First-principles data

Ca4Ga3 [R-3m]
functional: r2SCAN
maximum ρλ over the transport axes: 36.6 ×10⁻¹⁶ Ω m²

Mn3Te4 [C2/m]
functional: r2SCAN
maximum ρλ over the transport axes: 31.7 ×10⁻¹⁶ Ω m²
spin polarization of the current: 100 %